Calculated properties

orthorhombic Hf5C4N in Immm
functional: r²SCAN
volume of the unit cell: 246.4 Å³
number of formula units Z: 2
volume per atom: 12.32 Å³